ThRu2 (Fd-3m, #227) by DFT-r2SCAN => elastic constant (C11) 187 GPa, elastic constant (C12) 174 GPa, elastic constant (C44) 17.2 GPa
C12H10Cl2N2Zn (P-1, #2) by r²SCAN+rVV10 shifted to the HSE06 gap => onset of direct absorption at 1 per μm 3.27 eV, calculated onset above band gap 0.12 eV, onset of direct absorption at 10 per μm 3.36 eV, direct absorption at 589 nm 0.00 per μm, efficiency of an ideal solar cell 0.5 μm thick by direct absorption 2.3 %
Ba2Zr7O16 (R-3), Cl on O's site, site 18f at 0.01 0.27 0.96 by r²SCAN with HSE06 band edges (remark: further charges may be stable) => unpaired electrons (charge +1) 0.00, unpaired electrons (charge 0) 1
Bi4MnS7 (C2/m, #12) by DFT-r2SCAN => net magnetic moment 0.00 μB per atom
Ca3Ni (Cmcm, #63) by r²SCAN+rVV10 => plasma frequency 2.57 eV, rms Fermi velocity 3.80 ×10⁵ m/s, resistivity times mean free path 30.3 ×10⁻¹⁶ Ω m², lowest plasma frequency 2.04 eV, highest plasma frequency 3.11 eV, resistivity times mean free path along best axis 22.2 ×10⁻¹⁶ Ω m²
MnNi4Cu3 (P2/c, #13) by DFT-r2SCAN => field gradient Vzz (Mn) 0.77 ×10²¹ V/m², field gradient's asymmetry (Mn) 0.15, quadrupole coupling size (Mn) 6.17 MHz, highest NQR line (Mn) 1.84 MHz
scandium tribromide (R-3, #148) by r²SCAN+rVV10 shifted to the HSE06 gap => refractive index at 589 nm (across c) 2.08, refractive index at 589 nm (along c) 2.03
CaTiCu2Ge (I-4m2, #119) by DFT-PBEsol => elastic constant C33 133.2 GPa, elastic constant C44 46.62 GPa, Drude plasma energy (mean over directions) 2.552 eV, Drude plasma energy (in the basal plane) 2.996 eV, Drude plasma energy (along c) 1.258 eV, resistivity times mean free path, ρλ (mean over directions) 24.51 10⁻¹⁶ Ω m²
Ag3AmS3 (R-3, #148) by DFT-r2SCAN => field gradient Vzz (Ag) 1.80 ×10²¹ V/m², field gradient's asymmetry (Ag) 0.43, field gradient Vzz (S) 1.82 ×10²¹ V/m², field gradient's asymmetry (S) 0.49, quadrupole coupling size (S) 3.06 MHz, highest NQR line (S) 1.59 MHz
V (Im-3m) by HISS => calculated band gap 0.00 eV [expt.: band gap = 0 eV (a metal, no gap)]
CuPuCl4 (C2/c, #15) by r²SCAN+rVV10 => net magnetic moment 0.83 μB per atom
a-Hf16.67O66.67Si16.67, carbon substitutional on silicon by DFT-HSE06 (remark: this method missed its lab check; a learned potential made the glass) => standard deviation over sites of the vertical level above valence band (charge -2 to -1) 0.61 eV
HfZrCSi (R3m) by DFT-PBEsol => density of states within about 0.2 eV of the Fermi level 0.351 states/eV per atom, mean Fermi velocity 5.747 10⁵ m/s
defect chalcopyrite HgAl2Se4 (I-4), holes by HSE06 + SOC => highest power factor over relaxation time (300 K) 20 ×10¹⁰ W/(m K² s), highest power factor over relaxation time (600 K) 40 ×10¹⁰ W/(m K² s), highest power factor over relaxation time (900 K) 47 ×10¹⁰ W/(m K² s)
SnWO4 (Pnna), W 4f core level, reference: tungsten, in space group 229 by DFT-r2SCAN => binding energy from the valence band top 33.89 eV, binding energy shift 2.49 eV, initial state part of the shift 1.52 eV, screening part of the shift 0.97 eV
CaCuP(0001) slab (P63/mmc, #194), terminated by a half-occupied layer of Ca, with CuP beneath by DFT-r2SCAN => tensile surface stress averaged over directions 0.3 N/m
Ti4O5 (I4/m, #87), cadmium substitutional on titanium, 1 of 16 replaced by DFT (LDA) => density of states within about 0.4 eV of the Fermi level 0.414 states/eV per atom
Heusler YPd2Sb, CB electrons by HSE06 + SOC => Seebeck coefficient at 900 K (doping 1e+18 per cm³) -15 μV/K, Seebeck coefficient at 900 K (doping 1e+19 per cm³) -15 μV/K, Seebeck coefficient at 900 K (doping 1e+20 per cm³) -16 μV/K, Seebeck coefficient at 900 K (doping 1e+21 per cm³) -20 μV/K
TbMgInCl6 (P-31c, #163) by r²SCAN+rVV10 => electron density of states mass 5.3 m_e, effective density of conduction states at 300 K 3e+20 per cm³, distance to the next conduction band 0.00 eV, hole mass 1.0 m_e, hole density of states mass 1.0 m_e, effective density of valence states at 300 K 2.5e+19 per cm³
ScB2C (Pbam, #55) by DFT-r2SCAN => resistivity times mean free path along worst axis 27.5 ×10⁻¹⁶ Ω m²
SrIrZnGa2 (P4/mmm, #123) by DFT-r2SCAN => plasma frequency 2.89 eV, rms Fermi velocity 3.47 ×10⁵ m/s, resistivity times mean free path 22.5 ×10⁻¹⁶ Ω m², lowest plasma frequency 2.87 eV, highest plasma frequency 2.94 eV, resistivity times mean free path along best axis 22.3 ×10⁻¹⁶ Ω m²
Ba2ScAlS5 (Cmc21, #36) by r²SCAN+rVV10 shifted to the HSE06 gap => refractive index at long wavelengths 2.26, electronic permittivity 5.12, refractive index at 589 nm 2.37, birefringence at long wavelengths 0.050, birefringence at 589 nm 0.062, Abbe number 16
monoclinic molybdenum ditelluride, temperature: 600 K by r²SCAN+rVV10 => median speed (heat carriers along the worst direction) 1.3 km/s, median lifetime (heat carriers along the worst direction) 33 ps
ZrPtCoZn (I-4m2, #119) by DFT-PBEsol => formation energy -0.54 eV per atom
C7H8BNO2 (P212121, #19) by r²SCAN+rVV10 => energy above hull 246 meV/atom, cohesive energy 5.05 eV/atom, density 1.47 g/cm³
Cs2Bi2ZnS5 (Pnma, #62) by r²SCAN+rVV10 => mean electron effective mass 0.52 electron masses
AuInSnSe3 (Cmcm, #63) by HSE06 + SOC => undoped Seebeck coefficient (c, 300 K) 79 μV/K, undoped Seebeck coefficient (c, 600 K) -47 μV/K, undoped Seebeck coefficient (c, 900 K) -58 μV/K
Ir7Zn (Fm-3m, #225) by PET-MAD-S 1.6 (machine-learned potential) (remark: without LO-TO splitting) => highest zone-center phonon frequency 214 cm⁻¹
Au3Cu2Zn3 (P-62m, #189) by rev-vdW-DF2 => density of states within about 0.4 eV of the Fermi level 0.302 states/eV per atom
CaCdVO4 (Cm, #8) by PET-OMat-S (machine-learned potential) (remark: without LO-TO splitting) => highest zone-center phonon frequency 669 cm⁻¹
LaRh2Si2(001) slab (I4/mmm, #139), terminated by a half-occupied layer of La, with Si beneath by DFT-r2SCAN => work function 2.26 eV
Rb5Pu3O12 (P-62m) by r²SCAN+U => mean Bader basin volume (Rb) 24.6 Å³, mean Bader basin volume (Pu) 14.7 Å³, mean Bader basin volume (O) 16.4 Å³